Computed values

- Li2In2SiS6 in Cc: r²SCAN+rVV10 formation energy -1.0 eV/atom
- CoPt4Cu5 in P-1: DFT (r2SCAN) formation energy -0.1 eV/atom
- KNa2BiO4 in C2/m: r²SCAN+rVV10 formation energy -1.5 eV/atom
- SrCaGa₄O₈ in No. 4: DFT (r2SCAN) formation energy -2.4 eV/atom